LaSiI in #164 by DFT-r2SCAN -> conventional cell volume (6 atoms) 190.1 Å³, volume per atom 31.68 Å³
BaTm2CuO5 in Pnma by HSE06+D3 -> conventional cell volume 458.3 Å³, number of atoms in the cell 36, volume per atom 12.73 Å³
LaIn2BiSe4 in P2/m by SOGGA -> conventional cell volume 228.1 Å³, number of formula units Z 1
AuNiV in #44 by DFT-PBEsol -> conventional cell volume (Z = 2) 79.52 Å³
TiZr3N2 in #38 by DFT-HSE06 -> conventional cell volume 179.5 Å³, number of formula units Z 2
Sr16Ge15TaO48 in Fm-3m by r²SCANh -> conventional cell volume (320 atoms) 3562 Å³
MoTaO in #5 by DFT-r2SCAN -> conventional cell volume 1873 Å³, number of formula units Z 44, volume per atom 14.19 Å³
rhodochrosite (MnCO3) in R-3c by LDA+U -> conventional cell volume (hexagonal axes, Z = 6) 294.3 Å³, volume per atom 9.809 Å³
Cu3AuLi2 in #123 by MACE-MPA-0 (machine-learned potential) -> conventional cell volume 82.77 Å³, number of formula units Z 1, volume per atom 13.80 Å³
Hg4PdRh12Gd6 in #229 by PBE+U -> conventional cell volume (46 atoms) 906.2 Å³
MgIn2O4 in Cmcm by r²SCAN0 -> conventional cell volume 319.0 Å³, number of formula units Z 4
Y4Se3S in #221 by PET-OMAD-S (machine-learned potential) -> conventional cell volume 178.3 Å³, number of atoms in the cell 8
Sr2AgAuBi2 in P-4m2 by DFT-r2SCAN -> conventional cell volume 182.7 Å³, number of formula units Z 1
PbLi2Cl6 in #149 by r²SCAN+rVV10 -> conventional cell volume (Z = 1) 201.2 Å³
Tm2TeO6 in #150 by DFT-r2SCAN -> conventional cell volume (27 atoms) 353.7 Å³
Ir5Ti in #65 by PET-OMAD-S (machine-learned potential) -> conventional cell volume (12 atoms) 168.6 Å³, volume per atom 14.05 Å³
Al5PAs4 in Imm2 by MACE-MPA-0 (machine-learned potential) -> conventional cell volume 456.1 Å³, number of formula units Z 2
Sn2Te3 in Pnma by r²SCAN+rVV10 -> conventional cell volume (Z = 4) 653.6 Å³, volume per atom 32.68 Å³
GaB2N2P in #156 by DFT-PBE -> conventional cell volume (6 atoms) 59.87 Å³
osbornite (TiN) by DFT (LDA) -> conventional cell volume 72.75 Å³, number of formula units Z 4
HgFeO in #12 by DFT-PBEsol -> conventional cell volume 189.6 Å³, number of atoms in the cell 12
Mo2ZrHfO8 in #21 by MACE-MPA-0 (machine-learned potential) -> conventional cell volume (24 atoms) 340.4 Å³
Al3AuY3Si2 in #189 by PET-OMat-S (machine-learned potential) -> conventional cell volume (Z = 1) 179.0 Å³, volume per atom 19.89 Å³
MoWCSi in #156 by DFT-PBEsol -> conventional cell volume (4 atoms) 49.38 Å³
In4P3Sb in R3m by PET-OMat-S (machine-learned potential) -> conventional cell volume (hexagonal axes) 690.3 Å³, number of formula units Z 3, volume per atom 28.76 Å³
MgCdS2 in P3m1 by DFT (LDA) -> conventional cell volume 93.85 Å³, number of formula units Z 1
FeV in #129 by r²SCAN-L (remark: doubtful) -> conventional cell volume (4 atoms) 49.01 Å³
GaSr2Si in #38 by DFT-r2SCAN -> conventional cell volume 235.4 Å³, number of atoms in the cell 8
Ta4SeS in #99 by rev-vdW-DF2 -> conventional cell volume 107.4 Å³, number of atoms in the cell 6
Ga4NP2Bi in #25 by DFT-PBEsol -> conventional cell volume (8 atoms) 160.3 Å³
AlGaS2 in Cm by PET-OMAD-S+D3(BJ) (machine-learned potential) -> conventional cell volume 487.8 Å³, number of formula units Z 6
AlCuSSe in #24 by WC -> conventional cell volume 321.7 Å³, number of formula units Z 4